crystal	space group	case	method	surface energy averaged over both terminations [J/m2]	tensile surface stress averaged over both faces and all in-plane directions [N/m]
(11-1) CuInTeS surface	Cc	terminated by Cu over Te and, on the other side, terminated by Te over In	r2SCAN+rVV10	0.55	0.5